Calculated properties

Within optB86b-vdW, LiClO3 [R-3] is found to have a volume of the conventional unit cell (hexagonal axes, 30 atoms) of 351.6 Å³.
Au4 Cu1 In1 Ni6 [Pmm2] was studied in PET-OMat-S (machine-learned potential), where its volume of the conventional unit cell equals 190.8 Å³ and its number of formula units Z equals 1.